Calculated properties

[GGA-PBEsol] Ta5VSi2 (P-4m2, tetragonal): unit cell volume (8 atoms) = 126.0 Å³
[GGA-PBEsol] Ni9PdSn2 (P4/mmm, tetragonal): unit cell volume (Z = 1) = 145.5 Å³
[r²SCAN+U+rVV10] V2O5 (P42/m, tetragonal): unit cell volume (14 atoms) = 155.3 Å³, volume per atom = 11.09 Å³
[GGA-PBEsol] GeSi4C (P3m1, trigonal): unit cell volume (6 atoms) = 101.6 Å³
[r²SCAN] Zr5Sn3O (P63/mcm, hexagonal): unit cell volume = 355.9 Å³, number of formula units Z = 2
[GGA-PBEsol] Al5InP2As4 (P3m1, trigonal): unit cell volume (Z = 1) = 274.5 Å³
[r²SCAN+rVV10] VZr3Se5Te3 (P3m1, trigonal): unit cell volume = 317.5 Å³, number of formula units Z = 1
[r²SCAN] Ni3CrS4 (P-43m, cubic): unit cell volume = 138.6 Å³, number of atoms in the cell = 8